Simulation summary

- MgZnMo2O8 [P2]: PBEsol calculated energy band gap 2.37 eV
- CrIr2Zn [P4/mmm]: r²SCAN calculated energy band gap 0.00 eV